{"formula": "YAl2Ge2", "sg": "P-3m1", "xc": "r²SCAN", "magnetic moment [μB/formula unit]": 0.00}
{"formula": "SrPd2Ga2", "sg": "I4/mmm", "xc": "PBEsol", "total magnetic moment [μB per formula unit]": 0.00}
{"formula": "Fe5Si", "sg": "P4/mmm", "xc": "HSEsol", "magnetic moment [μB per formula unit]": 13.30}
{"formula": "CaHf2O5", "sg": "Imm2", "xc": "r2SCANh", "total magnetic moment [μB per formula unit]": 0.00}
{"formula": "Co3AlO6", "sg": "R3", "xc": "r2SCAN+U", "total spin moment per formula unit [μB]": 0.00}
{"formula": "Cu3Tl2S2", "sg": "I213", "xc": "r2SCAN+rVV10", "net magnetic moment [μB per formula unit]": 0.00}
{"formula": "Fe7Rh", "sg": "Im-3m", "xc": "r²SCAN", "total magnetic moment [μB/formula unit]": 20.06}
{"formula": "CaSiAs2", "sg": "I-42d", "xc": "r²SCAN", "net moment per formula unit [μB]": 0.00}
{"formula": "Ti6AuIn", "sg": "Pm-3", "xc": "r²SCAN", "net moment [μB/formula unit]": 0.00}
{"formula": "NpSb", "sg": "P4/mmm", "xc": "r²SCAN", "total magnetization [μB per formula unit]": 4.41}
{"formula": "Co8Ge", "sg": "I4/mmm", "xc": "PBEsol", "net moment m per formula unit [μ_B]": 11.15}
{"formula": "Mg2Fe3Al", "sg": "R-3m", "xc": "r²SCAN", "total magnetic moment [μB/formula unit]": 0.00}